Computed values

- GaAlSb$_{2}$ [No. 115], (001) in-plane biaxial strain of +2.4%: r²SCAN directional harmonic mean hole mass ⟨1/m$_{h}$*⟩⁻¹ 0.107 m_e, total energy per atom referenced to zero strain 8.712 meV per atom, direction-averaged in-plane stress σ$_{ip}$ (positive for tension) 1.960 GPa
- SnPtS$_{2}$Se$_{2}$ [No. 6]: PET-OMat-S+D3(BJ) (machine-learned potential) G$_{VRH}$ 29.96 GPa, Hill-averaged Young's modulus 75.41 GPa, Voigt-Reuss-Hill Poisson ratio ν$_{VRH}$ 0.258
- ZnSiP2 [Pna21]: an optimally tuned hybrid (PBE-based) tuned short-range exact-exchange mixing parameter 24.9 %, quadratic spread of the Wannier function used to tune the functional 2.97 Å²
- Ac$_{2}$Hf$_{3}$O$_{9}$ [No. 165]: HSE06 calculated minimum direct band gap 5.59 eV, calculated band gap including spin-orbit coupling 5.53 eV
- Ta2Fe [Fddd]: PBE ρ 14.65 g/cm^3, cohesive energy of the solid 7.18 eV per atom, DOS(E$_{F}$) 1.23 per eV per atom
- (PH$_{4}$)(HF$_{2}$) [No. 113], compare: mixture: RPBE GGA-RPBE atomic volume 11.16 Å^3/atom, RPBE formation energy -0.734 eV per atom
- NbIn [Pm-3m]: PBE electronic density of states near the Fermi level (within about 0.4 eV) 1.128 states/eV per atom, mixing energy relative to Nb and In in the Im-3m structure 309.1 meV per atom
- TiNF [Pbcm]: r²SCAN+rVV10 volume per atom 10.3 Å^3/atom
- Ga$_{2}$TeS [No. 160], 2D sheet, 2-layer slab: PET-OMat-S+D3(BJ) (machine-learned potential) cleavage energy E$_{cl}$ 0.31 J/m^2
- TiNiP [Pnma]: PBEsol ρ 6.29 g/cm^3, DOS(E$_{F}$) 0.68 per eV per atom
- UOsAl [Cmcm]: r²SCAN bulk modulus 150 GPa
- RaBa$_{2}$(O$_{2}$)$_{3}$ [No. 139]: r²SCAN ρ 6.43 g/cm^3, formation energy ΔE$_{cp}$ relative to the most competing phases 6 meV per atom, cohesive energy of the solid 4.55 eV per atom
- InI [No. 63], +0.8% axial strain in the [010] direction: r²SCAN calculated smallest valence-to-conduction band gap at the same k-point 1.637 eV
- CrOF [No. 87]: r²SCAN+rVV10 largest site-resolved magnetic moment 2.38 Bohr magnetons, spontaneous magnetization 0.93 T, energy gain of the FM state over the most stable alternative spin configuration 3 meV per magnetic atom
- GaSe, sheet, +1.5% uniaxial strain along a shortest lattice vector: r²SCAN total energy per atom referenced to zero strain 1.506 meV per atom, uniaxial stress (tension positive) 1.107 N/m, directional harmonic mean hole mass ⟨1/m$_{h}$*⟩⁻¹ 2.698 m_e
- IrPd [P4/mmm], 1 + 1 superlattice: PBEsol elastic Debye temperature θ$_{D}$ 379.5 K